r2SCAN meta-GGA predicts that copper aluminum bromide (CuAlBr<sub>4</sub>) (I-4, no. 82) (remark: doubtful) has a hole eff. mass (directional harmonic avg.) of 4.042 m_e.

r2SCAN meta-GGA gives Pb<sub>6</sub>SSe<sub>2</sub>Te<sub>3</sub> (P3m1, no. 156) a unit cell dimension a of 4.470 Å and a c lattice constant of 21.88 Å.